Computed values

With r2SCAN+rVV10, we obtain for Pd3As2S8 [P-3m1] a cell volume (13 atoms) of 306.7 Å³ and a volume per atom of 23.59 Å³. With r2SCAN+rVV10, we obtain for Al2SiS [I-42d] a cell volume (Z = 4) of 344.2 Å³. Calculations on WZrS₂Se₂ [P3m1] with GFN1-xTB (tight binding) (remark: doubtful: it relaxed to a cell whose proportions differ from the given one's by over 8%) yield a volume of the conventional unit cell of 119.1 Å³, a number of formula units Z of 1 and a volume per atom of 19.86 Å³. With PET-MAD-S 1.6 (machine-learned potential), we obtain for Ir₃Rh₃Al₈ [Pm] a unit-cell volume of 206.4 Å³ and a number of atoms in the cell of 14. Calculations on Tm3CuGeS7 [P63] with r2SCAN yield a unit cell volume of 477.1 Å³, a number of formula units Z of 2 and a volume per atom of 19.88 Å³. Calculations on Cd₄MgZnSe₅Te [Cm] with BLYP+D3(BJ) yield a cell volume V of 678.4 Å³ and a number of formula units Z of 2. Calculations on TlC₃ON₃ [C2/c] with r2SCAN yield a conventional cell volume (Z = 8) of 1021 Å³ and a volume per atom of 15.96 Å³. Calculations on LaRuSi₃ [I4mm] with r2SCAN yield a volume of the unit cell of 181.0 Å³ and a number of atoms in the cell of 10.